First-principles data

compound & symmetry & functional & result \\
\hline
WMoAl10 & P312 & EAM (force field) & cell volume V 203.8 Å³; number of atoms in the cell 12; volume per atom 16.98 Å³ \\
CHKN₂ & P2₁2₁2₁, No. 19 & r²SCAN+rVV10 & cell volume V (Z = 8) 556.0 Å³ \\
inverse perovskite Sc₃InN & - & PET-OMAD-S (machine-learned potential) & cell volume V (5 atoms) 86.04 Å³; volume per atom 17.21 Å³ \\
IrCuMg4 & P4/mmm & OFR2 & cell volume V (Z = 1) 118.1 Å³ \\
La1 O3 Sc1 & P6₃/mmc, No. 194 & DFT (PBE) & cell volume V 152.9 Å³; number of atoms in the cell 10 \\
Ca1 Ge1 Li2 O4 & I4̄2m, No. 121 & r²SCAN+rVV10 & cell volume V (16 atoms) 170.7 Å³ \\
CuAl4 & P4/nmm & DFT (r2SCAN) & cell volume V (Z = 6) 453.6 Å³ \\
Pb1 Pd1 Ti1 & F4̄3m, No. 216 & DFT (r2SCAN) & cell volume V (12 atoms) 246.2 Å³ \\
S4 Si1 Sn1 & P2, No. 3 & MACE-MPA-0 (machine-learned potential) & cell volume V 466.8 Å³; number of formula units Z 3 \\
HfSe2 & R-3m & r²SCAN+D3(BJ) & cell volume V (hexagonal axes, 9 atoms) 232.5 Å³ \\
Ag1 Ni1 P1 & P6̄m2, No. 187 & DFT (PBEsol) & cell volume V 42.64 Å³; number of formula units Z 1 \\
Pd5Ag2Sn & I4/mmm & DFT (r2SCAN) & cell volume V (Z = 2) 256.3 Å³ \\